Task: estimate the PET-MAD-S 1.6 (machine-learned potential) result for SnC$_9$Si$_2$ (P$\bar{4}$m2).
Answer: cell volume V (12 atoms) 102.6 Å³ and volume per atom 8.548 Å³

Task: estimate the r²SCAN+U+rVV10 result for Ag$_2$FeI$_4$ (I$\bar{4}$2m).
Answer: unit cell volume 499.5 Å³, number of atoms in the cell 14 and volume per atom 35.68 Å³

Q: What does BLYP give for Rb2NaFeF6 (Fm-3m)?
A: The volume of the unit cell (Z = 4) is 644.9 Å³.

Q: What does DFT-r2SCAN give for Y$_4$Sb$_3$O (C2/m)?
A: The unit cell volume is 417.1 Å³ and the number of atoms in the cell is 16.

Q: What does PET-OMat-S (machine-learned potential) give for Mn$_2$Mo$_3$Pt$_2$Ni$_3$ (P4/mmm)?
A: The unit cell volume is 137.3 Å³ and the number of atoms in the cell is 10.

Q: What does DFT-r2SCAN give for V$_3$Mo$_2$Al (P4/mmm)?
A: The volume of the unit cell (6 atoms) is 86.88 Å³.

Q: What does DFT-r2SCAN give for Zn$_2$Al (I4/mmm)?
A: The unit cell volume (6 atoms) is 90.12 Å³.

Task: estimate the r²SCAN+SOC result for Pd$_2$AuCuSn$_4$ (P312).
Answer: unit cell volume 487.4 Å³ and number of formula units Z 3